Simulation summary

| Crystal | Space group | Functional | Remark | Magnetic moment [μB/formula unit] |
|---|---|---|---|---|
| LaFeO3 | Imma | PBEsol+SOC | - | 0.00 |
| YCo3Ni2 | P6/mmm | PBE | - | 4.91 |
| KHf2Ti3C4O2 | P-3m1 | r2SCAN | - | 0.00 |
| CrCo5 | Cmmm | optB88-vdW | doubtful; another spin order may be lower | 3.15 |
| K2FeVS4 | Fddd | r2SCAN+rVV10 | - | 0.00 |
| NaEuGa6 | P4/mmm | r2SCAN+D3(BJ) | another spin order may be lower | 6.97 |
| Co5Ag2 | C2/m | LDA | another spin order may be lower | 8.13 |
| Cu8Ga7AlO16 | C2/m | r2SCANh | - | 0.00 |
| Sc5In3 | Cmmm | r2SCAN | - | 0.00 |
| LiCoF4 | P21/c | r2SCAN | - | 0.00 |
| rocksalt gadolinium monoarsenide | - | PBE | - | 6.99 |
| NaBaLaCl6 | P3 | r2SCAN | - | 0.00 |
| Ag8PbMg16CdGa6S32 | P222 | r2SCANh | - | 0.00 |
| Si3O5NH | Fmm2 | r2SCAN+rVV10 | - | 0.00 |
| Ti2Ta3WOs4 | Cmmm | PBE | - | 0.00 |
| HfV3O8 | Pmmm | LDA | another spin order may be lower | 2.96 |